CaRhPtGa2 (space group P4/nmm) | DFT-r2SCAN | g(EF): 0.37 per eV per atom
monoclinic Ca2Mn2Si4O11(OH)4·2H2O (space group C2, no. 5) | r2SCAN+U and HSE06 (remark: signs depend on the cell's orientation) | e14 component of the piezoelectric stress tensor: 0.07 C/m² | e16 component of the piezoelectric stress tensor: 0.05 C/m² | e21 component of the piezoelectric stress tensor: -0.06 C/m² | e22 component of the piezoelectric stress tensor: 0.08 C/m² | e23 component of the piezoelectric stress tensor: 0.05 C/m² | e25 component of the piezoelectric stress tensor: 0.13 C/m²
orthorhombic CaAu2SiTe4 (space group I222, no. 23) | r2SCAN+rVV10 | in-plane electron effective mass: 0.37 m₀ | density of states effective mass for electrons: 0.37 m₀ | effective density of states at the conduction band edge at 300 K: 5.6e+18 cm^-3 | spacing of the two lowest CBs: 1.30 eV | hole eff. mass: 0.66 m₀ | in-plane hole effective mass: 0.79 m₀
hexagonal VGe2 (space group P6222, no. 180) | DFT-r2SCAN | directionally averaged linear thermal expansion coefficient αL at 1000 K: 12.8 ×10⁻⁶ K⁻¹ | directionally averaged linear thermal expansion coefficient αL at 1300 K: 12.7 ×10⁻⁶ K⁻¹
YTiBr2Cl4 (space group P1) | r2SCAN0 | net magnetization: 0.1 μ_B/atom
monoclinic Co3RhSe8 (space group C2/m, no. 12) | r2SCAN+rVV10 | nearest-neighbour Co–Se distance: 2.36 Å | nearest-neighbour Rh–Se distance: 2.45 Å
orthorhombic Ca3Ga8Al3 (space group Immm, no. 71) | DFT-r2SCAN | Re εr at 633 nm wavelength: -3.1 | imaginary part of the relative permittivity at 633 nm: 33
tetragonal Ag2Au5Zn (space group I4/mmm, no. 139) | DFT-r2SCAN | bare intraband plasma frequency ħω_p: 7.80 eV | lowest principal unscreened plasma frequency: 7.70 eV | plasmonic FOM (−Re ε/Im ε) at 633 nm: 3.8 | total solar absorptance of an opaque surface: 19 % | luminous transmittance T_lum for a 10 nm thin film: 54 % | hyperbolic bandwidth: 0.00 eV
monoclinic YbPuGe2O7 (space group C2, no. 5) | r2SCAN+U | μ_Yb: -0.73 μ_B | μ_Pu: 4.20 μ_B
RbNb3O6(TeO3)2 (space group Pbcm) | DFT-r2SCAN | per-atom electron population of the occupied Rb(4p) states: 6.0 | barycentre of the filled part of the Rb 4p band referenced to the valence band edge Ev: -8.46 eV | per-atom electron population of the occupied Nb(4d) states: 2.5 | barycentre of the filled part of the Nb 4d band referenced to the valence band edge Ev: -3.51 eV | per-atom electron population of the occupied Te(5s) states: 1.3 | barycentre of the filled part of the Te 5s band referenced to the valence band edge Ev: -7.68 eV
trigonal CoCu (space group P3m1, no. 156) | DFT-r2SCAN | ρλ along the worst axis: 14.0 ×10⁻¹⁶ Ω m² | transport spin polarization: 63 %
Ca2AcCuS4 (space group Cmcm) | r2SCAN shifted to the HSE06 gap | theoretical energy difference ΔE (absorption onset minus band gap): 0.64 eV | photon energy at which the direct absorption coefficient reaches 10 μm⁻¹: 4.14 eV | linear absorption coefficient (direct transitions, 589 nm): 0.00 per μm | theoretical maximum power conversion efficiency of a 0.5 μm thick solar cell from direct absorption: 5.4 %
triclinic LiAg2MnCl6 (space group P1, no. 1) | r2SCAN+U | nearest-neighbour Li–Cl distance: 2.38 Å | nearest-neighbour Mn–Cl distance: 2.43 Å | nearest-neighbour Ag–Cl distance: 2.49 Å
Sc3PtGa5 (space group P-62m) | PBEsol+SOC | plasma frequency along the a axis: 2.4 eV | plasma energy along the c axis: 2.9 eV
chalcopyrite AgGaTe2, As_Te center, 25% As | optB88-vdW | theoretical HOMO-LUMO energy gap ΔEHL: 0.000 eV
rhombohedral Rb2KAg3P2 (space group R-3m, no. 166) | r2SCAN+rVV10 | in-plane (ab) hole effective mass: 1.2 m₀ | mh* along c: 1.7 m₀
orthorhombic Sc4HfSb5 (space group Immm, no. 71) | r2SCAN+rVV10 | plasma frequency: 3.10 eV | square root of the mean-square Fermi velocity: 6.13 ×10⁵ m/s | λ × ρ0: 32.4 ×10⁻¹⁶ Ω m² | smallest principal plasma frequency: 2.56 eV | ħω_p (max): 3.44 eV | figure of merit ρλ along the optimal transport axis: 27.2 ×10⁻¹⁶ Ω m²
monoclinic SnTeSe4 (space group C2/m, no. 12), CB electrons | HSE06+SOC | 600 K Seebeck coefficient when doped to 1e+18 carriers per cubic centimeter: -381 μV/K | 600 K Seebeck coefficient when doped to 1e+19 carriers per cubic centimeter: -362 μV/K | 600 K Seebeck coefficient when doped to 1e+20 carriers per cubic centimeter: -187 μV/K | 600 K Seebeck coefficient when doped to 1e+21 carriers per cubic centimeter: -58 μV/K
LuCo3 (space group R-3m) | vdW-DF2 | net magnetization: 0.9 μ_B/atom
orthorhombic Ni3Pd5 (space group Cmmm, no. 65) | DFT-r2SCAN | ρ_calc: 10.9 g/cm³
rhombohedral GeSbTe3 (space group R-3, no. 148), at 600 K | r2SCAN+rVV10 | phonon frequency below which 50% of the heat is carried: 25 cm^-1 | phonon frequency below which 90% of the heat is carried: 59 cm^-1
tetragonal HfTaNb (space group I4mm, no. 107) | DFT-r2SCAN | elastic modulus c11: 220 GPa | elastic modulus c12: 95.4 GPa | elastic modulus c13: 114 GPa | elastic modulus c33: 220 GPa | elastic modulus c44: 38.0 GPa | elastic modulus c66: 54.1 GPa
orthorhombic YCu4Si2 (041) surface (space group Cmmm, no. 65) | DFT-r2SCAN (remark: on (041), next to Cu) | activation barrier Ea for H2(ads) dissociation calculated with the r2SCAN functional: 0.51 eV | r2SCAN activation energy for H2 dissociation from the gas phase: 0.32 eV | r2SCAN transition-state energy for H2 dissociation: 0.32 eV
orthorhombic Gd11Ni4In9 (space group Cmmm, no. 65) | DFT-r2SCAN (remark: the magnetic order is undecided) | net magnetization: 1.0 μ_B/atom
monoclinic Cs2Pt(CN)4Cl2 (space group C2/c, no. 15) | DFT-r2SCAN | energy above the ground-state hull: 345 meV/atom | energy of cohesion: 4.91 eV per atom | ρ_calc: 3.49 g/cm³ | energy of formation including the spin-orbit interaction: -0.355 eV per atom
Co3AuSn6 (space group R-3m) | vdW-DF-C09 | density of states within about 0.2 eV of the Fermi energy: 0.590 states/eV per atom
Li6Ho(BO3)3 (space group P21/c), Li on Ho's site, in the growth that favours it most | r2SCAN with HSE06 band edges (remark: further charges may be stable) | charge-state -1 formation energy (EF at the VB maximum): 4.29 eV | charge-state -2 formation energy (EF at the VB maximum): 6.89 eV
hexagonal InN (space group P63/mmc, no. 194) | DFT-PBEsol | ΔE (vs. R3m phase): 328.0 meV/atom
orthorhombic Y2PtAl (space group Amm2, no. 38) | DFT-PBEsol | K0: 84 GPa
rhombohedral GaAlP2 (space group R3m, no. 160), at 600 K | DFT-r2SCAN | median mean free path Λ of thermal energy carriers: 150 nm | median speed of heat-carrying phonons: 3.6 km s⁻¹ | thermal-conductivity-weighted median phonon lifetime: 39 ps
Na3NpO4(OH)2 (space group Fdd2) | DFT-HSE06 | electronic dielectric constant: 2.72 | index of refraction: 1.65 | double refraction: 0.055 | below-bandgap Fresnel reflectance: 0.060 | electronic polarisability: 13.2 Å³ per formula unit
orthorhombic Mg3CdO4 (space group Pmn21, no. 31) | DFT-r2SCAN | phonon cut-off frequency ν_max: 679 cm^-1 | maximum longitudinal phonon frequency at the Gamma point: 679 cm^-1 | mean phonon frequency: 368 cm^-1 | equivalent Debye temperature for the first phonon frequency moment: 705 K | maximum phonon gap width Δω_max: 21 cm^-1 | E_ZPE: 68.4 meV/atom